First-principles data

formula & space group & theory & result \\
\hline
monoclinic potassium manganese sulfide K$_{5}$Mn$_{2}$S$_{6}$ & C2/c & r²SCAN+rVV10 & avg. Bader vol. (K) 22.4 Å³; avg. Bader vol. (Mn) 11.9 Å³; avg. Bader vol. (S) 37.6 Å³ \\
rhombohedral lanthanum silver chloride LaAg$_{3}$Cl$_{6}$ & R$\bar{3}$ & r²SCAN+rVV10 & avg. Bader vol. (Ag) 19.2 Å³; avg. Bader vol. (La) 20.9 Å³; avg. Bader vol. (Cl) 29.8 Å³ \\